Computed values

La2ZnP4 (P-4m2); DFT-r2SCAN; quadrupole coupling size (Zn): 1.84 MHz; highest NQR line (Zn): 0.552 MHz
tetragonal Mn1 Mo1 O6 Sr2 (I4/m); r²SCAN+U; quadrupole coupling size (Mn): 13.4 MHz; highest NQR line (Mn): 3.56 MHz; field gradient Vzz (Mo): -0.92 ×10²¹ V/m²; field gradient's asymmetry (Mo): 0.49; quadrupole coupling size (Mo): 0.487 MHz; highest NQR line (Mo): 0.140 MHz
triclinic C10H22Br2N4O2 (P-1); r²SCAN+rVV10; quadrupole coupling size (Br): 45.3 MHz; highest NQR line (Br): 24.0 MHz
monoclinic magnesium molybdate (C2/c); r²SCAN+rVV10; quadrupole coupling size (Mo): 7.00 MHz; highest NQR line (Mo): 2.02 MHz